Formula  Symmetry  Functional  Result
AgAuS (silver gold sulfide)  P2_1/m  r2SCAN+rVV10  electron density of states mass 0.20 m_e; effective density of conduction states at 300 K 2.2e+18 per cm³; distance to the next conduction band 1.29 eV; hole mass 0.30 m_e; hole density of states mass 0.58 m_e; effective density of valence states at 300 K 1.1e+19 per cm³
Cs6H3ClF2  C2/m  r2SCAN+rVV10  electron density of states mass 0.66 m_e; effective density of conduction states at 300 K 1.3e+19 per cm³; distance to the next conduction band 0.10 eV; hole mass 16 m_e; hole density of states mass 14 m_e; effective density of valence states at 300 K 1.3e+21 per cm³
Cs4Hg3F10 (cesium mercury fluoride)  I4/mmm  r²SCAN  electron density of states mass 0.55 m_e; effective density of conduction states at 300 K 1e+19 per cm³; distance to the next conduction band 0.76 eV; hole mass 1.5 m_e; hole density of states mass 5.6 m_e; effective density of valence states at 300 K 3.3e+20 per cm³
K3NpMo2O10 (potassium neptunium molybdenum oxide)  P-1  r²SCAN  electron density of states mass 19 m_e; effective density of conduction states at 300 K 2.1e+21 per cm³; distance to the next conduction band of its spin 0.04 eV; hole density of states mass 23 m_e; effective density of valence states at 300 K 2.7e+21 per cm³; distance to the next valence band of its spin 0.04 eV
Sc6WO12  R-3  r²SCAN  electron density of states mass 12 m_e; effective density of conduction states at 300 K 1e+21 per cm³; distance to the next conduction band 0.06 eV; hole mass 2.4 m_e; hole density of states mass 2.8 m_e; effective density of valence states at 300 K 1.2e+20 per cm³
GaAlSb2 (gallium aluminum antimonide)  R3m  r2SCAN+rVV10  electron density of states mass 0.071 m_e; effective density of conduction states at 300 K 4.7e+17 per cm³; distance to the next conduction band 1.10 eV; hole mass 0.32 m_e; hole density of states mass 1.1 m_e; effective density of valence states at 300 K 2.9e+19 per cm³
CuCoP2O7  P1  r2SCAN+U  electron density of states mass 12 m_e; effective density of conduction states at 300 K 1.1e+21 per cm³; distance to the next conduction band of its spin 2.31 eV; hole mass 7.9 m_e; hole density of states mass 10 m_e; effective density of valence states at 300 K 8.4e+20 per cm³
C13H11ClCuN3  Cmc2_1  r2SCAN+rVV10  electron density of states mass 9.3 m_e; effective density of conduction states at 300 K 7.2e+20 per cm³; distance to the next conduction band 0.16 eV; hole mass 9.6 m_e; hole density of states mass 11 m_e; effective density of valence states at 300 K 9.6e+20 per cm³
LiCeYS4 (lithium cerium yttrium sulfide)  Imma  r2SCAN+rVV10  electron density of states mass 26 m_e; effective density of conduction states at 300 K 3.3e+21 per cm³; distance to the next conduction band 0.00 eV; hole mass 1.4 m_e; hole density of states mass 6.4 m_e; effective density of valence states at 300 K 4.1e+20 per cm³
RbSrTiF6 (rubidium strontium titanium fluoride)  Imma  r2SCAN+U  electron density of states mass 12 m_e; effective density of conduction states at 300 K 1e+21 per cm³; distance to the next conduction band of its spin 0.10 eV; distance to the conduction bottom of the other spin 0.61 eV; hole density of states mass 20 m_e; effective density of valence states at 300 K 2.3e+21 per cm³
NaTi2Cl6 (sodium titanium chloride)  C2/m  r2SCAN+U  electron density of states mass 5.5 m_e; effective density of conduction states at 300 K 3.3e+20 per cm³; distance to the next conduction band of its spin 0.69 eV; distance to the conduction bottom of the other spin 1.54 eV; hole mass 6.1 m_e; hole density of states mass 10 m_e
C12H6F4  P-1  r2SCAN+rVV10  electron density of states mass 3.6 m_e; effective density of conduction states at 300 K 1.7e+20 per cm³; distance to the next conduction band 1.65 eV; hole mass 5.9 m_e; hole density of states mass 8.8 m_e; effective density of valence states at 300 K 6.6e+20 per cm³